First-principles data

DFT-r2SCAN gives AlCMn3 (space group Pm-3m) a unit-cell volume of 62.00 Å³ and a number of formula units Z of 1.
r2SCAN+rVV10 gives GeSc5Te4 (space group I4/m) a unit-cell volume of 487.8 Å³, a number of formula units Z of 2 and a volume per atom of 24.39 Å³.
DFT-r2SCAN predicts that GeMgO5Sn (space group C2/c) has a unit-cell volume of 380.2 Å³ and a number of formula units Z of 4.
DFT-PBE predicts that PbMg2Se3 (space group P-3m1) has a unit-cell volume (6 atoms) of 143.0 Å³.